Simulation summary

r2SCAN predicts that MoTi (Pm-3m, cubic) has a unit cell volume (2 atoms) of 31.34 Å³. r2SCANh gives Li6SbAs (I41/amd) a unit cell volume of 507.8 Å³ and a number of atoms in the cell of 32. PET-OMat-S (machine-learned potential) predicts that AsHg3In3P2Se3 (Cm, monoclinic) has a unit cell volume of 695.4 Å³ and a number of atoms in the cell of 24. PBEsol predicts that AsIn2P (Pmc2_1, orthorhombic) has a unit cell volume of 214.1 Å³ and a number of formula units Z of 2. r2SCAN predicts that GaBiS3 (P21/m) has a unit cell volume of 242.7 Å³ and a number of formula units Z of 2. r2SCAN predicts that potassium azide (C2/m, monoclinic) has a unit cell volume (8 atoms) of 133.7 Å³. PBEsol gives FeMn8NiTi10 (I4/mmm, tetragonal) a unit cell volume (40 atoms) of 507.6 Å³ and a volume per atom of 12.69 Å³. r2SCAN predicts that CaCu10Ni2 (Fmmm, orthorhombic) has a unit cell volume of 662.0 Å³ and a number of formula units Z of 4. LDA gives Ge2SeTe (Cm, monoclinic) a unit cell volume of 187.9 Å³, a number of formula units Z of 2 and a volume per atom of 23.49 Å³. PET-OMat-S (machine-learned potential) predicts that Fe2RhCo (P4/mmm) has a unit cell volume of 50.22 Å³ and a number of atoms in the cell of 4. r2SCAN gives AcSn5 (Immm) a unit cell volume (12 atoms) of 355.9 Å³. LDA gives CdHg2Te3 (P-3m1, trigonal) a unit cell volume (Z = 1) of 160.2 Å³.